Simulation summary

Q: What does r²SCAN give for Fe2CoPt6 in Fmmm, No. 69?
A: The elastic constant (C44) is 96.4 GPa, the elastic constant (C55) is 151 GPa and the elastic constant (C66) is 103 GPa.

Q: What does HSE06 give for AgBe2AlS4 in I-4, No. 82?
A: The calculated band gap is 3.80 eV.

Task: estimate the r2SCAN+rVV10 result for PbGaBrCl2 in P21/m, No. 11.
Answer: electron mass (along b) 0.39 m_e, electron mass (at 4° from the normal to the bc plane) 0.60 m_e and electron mass (at 4° from c) 0.78 m_e

Task: estimate the r2SCAN+U result for LiSm2FeO6 in R-3, No. 148 (remark: 4f levels left out).
Answer: calculated least direct gap 1.83 eV

Q: What does r²SCAN give for WAlB4 in Immm, No. 71?
A: The states at the Fermi level per eV per atom of its element (W 5d) is 1.09, the states at the Fermi level per eV per atom of its element (Al 3p) is 0.056 and the states at the Fermi level per eV per atom of its element (B 2p) is 0.11.

Task: estimate the r2SCAN+rVV10 result for BaIrSb2 in Cmcm.
Answer: mean interband ε2 from 800 to 2500 nm 26

Q: What does r²SCAN give for YNi2Ga2 in I4/mmm, No. 139?
A: The nearest neighbours (Ni–Ga) is 2.35 Å and the nearest neighbours (Y–Ga) is 3.11 Å.

Q: What does r2SCAN+rVV10 give for Ta2Nb5 in I4/mmm, No. 139?
A: The magnetic moment is 0.00 μB/atom.

Task: estimate the r²SCAN result for Ca7Pd2Au2 in Imm2, No. 44 (remark: metallic, and in good metals electrons carry most of the heat).
Answer: bulk over shear modulus 2.51, longitudinal sound speed 3.58 km/s, transverse sound speed 1.83 km/s, mean sound speed 2.05 km/s, Debye temperature 201 K and minimum lattice thermal conductivity 0.44 W/(m K)

Task: estimate the r2SCAN+rVV10 result for BiCuO2 in P21/m.
Answer: volume 15.7 Å³/atom

Task: estimate the rVV10 result for ZrMoS2Te2 in P-6m2, No. 187.
Answer: magnetic moment 0.02 μB/atom

Task: estimate the HSE06 + spin-orbit coupling result for holes in LaCuTeS in P21/c, No. 14.
Answer: highest power factor over relaxation time (300 K) 4.2 ×10¹⁰ W/(m K² s), highest power factor over relaxation time (600 K) 14 ×10¹⁰ W/(m K² s) and highest power factor over relaxation time (900 K) 24 ×10¹⁰ W/(m K² s)

Task: estimate the GGA-PBEsol result for ordered Ge0.3Si0.7 in R3m, No. 160 ((0001) plane strained biaxially by -0.75%).
Answer: lowest optical phonon at the zone centre (negative if imaginary) 60.25 cm⁻¹

Q: What does r²SCAN give for Li2LaAlH8 in P-1, No. 2?
A: The hole mass (at 21° from [11−1]) is 0.52 m_e, the hole mass (at 19° from [1−10]) is 0.79 m_e and the hole mass (at 16° from c) is 2.0 m_e.

Q: What does r²SCAN give for ZnPt(CN)6 in Fm-3m, No. 225?
A: The gap slope with pressure is -7.8 meV/GPa, the calculated gap slope with log volume is 0.46 eV, the calculated least direct gap slope with log volume is 0.86 eV and the hydrostatic bulk modulus is 58.1 GPa.

Q: What does HSE06 give for W_{i} in Y6WO12 in R-3, No. 148?
A: The transition level above valence band (+6/+5) is 1.72 eV, the transition level below conduction band (+6/+5) is 2.82 eV, the transition level above valence band (+5/+4) is 1.72 eV, the transition level below conduction band (+5/+4) is 2.81 eV, the transition level above valence band (+4/+3) is 2.70 eV and the transition level below conduction band (+4/+3) is 1.83 eV.